hexagonal SbNbTe4 [P-6m2] | rVV10 | unit-cell volume 185.7 Å³ | number of formula units Z 1 | volume per atom 30.96 Å³
trigonal SrMg2As2 [P-3m1] | r2SCAN+rVV10 | conventional cell volume 123.8 Å³ | number of formula units Z 1
cubic Sn3SiGe4 [P-43m] | DFT-PBEsol | volume of the unit cell 212.1 Å³ | number of formula units Z 1
cubic Hf2MnRu [Fm-3m] | rMS-RPBEl | unit-cell volume (Z = 4) 258.0 Å³
ilmenite-type ZnTiO3 | DFT-PBE | volume of the unit cell (hexagonal axes, Z = 6) 320.8 Å³
trigonal ZrNbC2 [P-3m1] | DFT-r2SCAN | unit cell volume (12 atoms) 145.3 Å³
tetragonal CaLaNi4As4 [P4/mmm] | SevenNet-0 (machine-learned potential) | cell volume V 170.8 Å³ | number of atoms in the cell 10 | volume per atom 17.08 Å³
CaCu2SiS4 [I-42m] | DFT (LDA) | unit cell volume (Z = 2) 299.6 Å³ | volume per atom 18.72 Å³
tetragonal Li2FCl [P4/mmm] | PET-MAD-S 1.6 (machine-learned potential) | unit cell volume 51.52 Å³ | number of atoms in the cell 4
tetragonal CdHgSe2 [P4/mmm] | DFT (LDA) | volume of the unit cell 87.30 Å³ | number of formula units Z 1
tetragonal Ag5Sn2 [P4/mmm] | MACE-MPA-0 (machine-learned potential) | volume of the unit cell 148.6 Å³ | number of formula units Z 1
LaIr2Si4 [Pnma] | DFT-r2SCAN | cell volume V 463.4 Å³ | number of atoms in the cell 28
orthorhombic FeCoB [Ima2] | DFT-r2SCAN | unit cell volume 106.2 Å³ | number of formula units Z 4 | volume per atom 8.850 Å³
monoclinic ScGe2InSeS4 [Cm] | MACE-MPA-0 (machine-learned potential) | unit cell volume 412.4 Å³ | number of formula units Z 2
TaCoIr [C2/m] | DFT-r2SCAN | cell volume 175.2 Å³ | number of atoms in the cell 12 | volume per atom 14.60 Å³
tetragonal TaCuZn2 [P4/mmm] | r2SCAN+SOC | cell volume V 56.36 Å³ | number of formula units Z 1